| compound | space group | functional | reflectance (450 nm) [%] | reflectance (550 nm) [%] | reflectance (633 nm) [%] | reflectance (650 nm) [%] |
|---|---|---|---|---|---|---|
| PdCu₃Zn | C2/m, no. 12 | DFT-r2SCAN | 59 | 69 | 75 | 76 |